Compound; Functional; Remark; ρ [g/cm3]; Young modulus [GPa]; Average cation coordination; Average bond distance [Å]; ΔE_form [eV atom⁻¹]
non-crystalline Si0.6Al0.4O1.265N0.357; r²SCAN+rVV10; a learned potential made the glass; 2.826; 136.230; 4.154; 1.730; -2.564